At the r2SCAN+rVV10 level, Ir3AuBi8 (R-3) shows an interband ε2 (3 eV) of 18 and an interband ε2 (5 eV) of 8.2. According to HSE06, monoclinic V16Mo16O87Te (Cm) has a calculated band gap of 1.29 eV. According to HSE06, C on the Sb site (C(Sb)) in hexagonal SrCuSb (P63/mmc) has a transition level above valence band (0/-1) of 0.00 eV and a transition level below conduction band (0/-1) of 0.40 eV. According to r2SCAN+U, monoclinic Fe3(O2)4(PO4)2 (C2/m) has a largest spin moment within a sphere of 3.87 μB. At the r²SCAN level, tetragonal Sr2Pt3InSn4 (P-4m2) shows a plasma frequency of 4.77 eV, a rms Fermi velocity of 7.48 ×10⁵ m/s, a resistivity times mean free path of 16.6 ×10⁻¹⁶ Ω m², a lowest plasma frequency of 3.77 eV, a highest plasma frequency of 5.20 eV and a resistivity times mean free path along best axis of 14.1 ×10⁻¹⁶ Ω m². At the r2SCAN+rVV10 level, K2S3 (Cmc21) (at 300 K) shows a median free path (heat carriers) of 9.3 nm, a median speed (heat carriers) of 2.2 km/s and a median lifetime (heat carriers) of 3.8 ps. According to HSE06, orthorhombic MgSb (Pbca) has an electronic permittivity of 12.3, a refractive index of 3.51, a birefringence of 0.375, a reflectance below the gap of 0.310 and an electronic polarisability of 10.7 Å³ per formula unit. At the r²SCAN level, the triclinic ZnTiO3 (110) surface (P-1) (11.7-Å-thick slab) shows a surface electron affinity of 2.89 eV. At the HSE06 level, a N–Y defect pair (N(O)–Y(Ti)) in anatase (TiO2) (remark: shallow levels aren't counted) shows a lowest stable charge of -2 e. According to r²SCAN, hexagonal LaPd2Cu3 (P6/mmm) has an interband ε2 (3 eV) of 12 and an interband ε2 (5 eV) of 6.5. According to r2SCAN+rVV10, Ge2Sb2Te5(0001) with a BaMoO4(101) overlayer has a work of separation of 0.280 J/m², a shortest distance across of 3.20 Å and an interface dipole of -0.417 eV. At the r²SCAN level, BaPd2As2 (I4/mmm) shows a mean phonon frequency (Ba) of 95 cm-1, a mean phonon frequency (Pd) of 108 cm-1 and a mean phonon frequency (As) of 147 cm-1. At the PBEsol level, rhombohedral Y2Ni3Ir (R-3m) shows a net moment of 0.00 μB per atom. According to r2SCAN+U, La5Cr5O14 (Pmc21) has an energy of formation of -3.10 eV per atom. According to PBEsol, tetragonal Hg7Cu (I4/mmm) (remark: doubtful: the cell is unstable against strain in DFT) has an elastic constant C11 of 59.16 GPa, an elastic constant C12 of 62.85 GPa, an elastic constant C13 of 48.05 GPa, an elastic constant C33 of 47.06 GPa and an elastic constant C44 of -15.38 GPa. According to r2SCAN+rVV10, B2 CaTe has a nearest neighbours (Ca–Te) of 3.37 Å. According to HSE06, C on O's site next to interstitial F in α-quartz SiO2 (P3221) (remark: C_O–F_i can rearrange into a lower defect; F_i can rearrange into a lower defect) has a binding energy (positive if they attract) (C_O(+2) + F_i(-1) → C_O–F_i(+1)) of 4.96 eV, a binding energy (positive if they attract) (C_O(0) + F_i(0) → C_O–F_i(0)) of 4.46 eV and a binding energy (positive if they attract) (C_O(0) + F_i(-1) → C_O–F_i(-1)) of 0.92 eV. At the r²SCAN level, orthorhombic VNbN2 (Pmm2) shows an energy of formation of -1.27 eV per atom. According to r2SCAN+rVV10, monoclinic NaYSnTe3 (C2/m) has a volume of 31.4 Å³ per atom. According to r2SCAN, Reuss's bound at 300 K, trigonal Ge3N4 (P31c) has a Reuss bulk modulus at 300 K by r2SCAN of 182.5 GPa. Experimentally, Ge3N4 (P31c) has a bulk modulus of 178 GPa (α). At the PET-MAD-S 1.6 (machine-learned potential) level, BaSrSbF (P4/nmm) shows a lowest optical phonon at the zone centre (negative if imaginary) of 33.03 cm⁻¹. According to r2SCAN+rVV10, from the optical spectrum, rhombohedral Li8Pb3 (R-3m) has a plasma energy of the free electrons of 4.05 eV. According to rev-vdW-DF2, trigonal Mg2SeBr2 (P-3m1) has a lowest optical phonon at the zone centre (negative if imaginary) of 63.98 cm⁻¹, a mean lattice thermal conductivity at 300 K of 3.542 W/(m K), a lattice thermal conductivity across the c axis at 300 K of 4.865 W/(m K), a lattice thermal conductivity along the c axis at 300 K of 0.894 W/(m K) and a mean lattice thermal conductivity at 300 K with a single isotope of each element of 3.579 W/(m K). At the r2SCAN with HSE06 band edges level, Tb on the Zr site (Tb(Zr)) in orthorhombic Zr2WO4(PO4)2 (Pbcn) (defect formation energy minimized over growth conditions) (remark: further charges may be stable) shows a formation energy with Fermi level at valence band top (charge 0) of 2.39 eV and a formation energy with Fermi level at valence band top (charge -1) of 4.02 eV.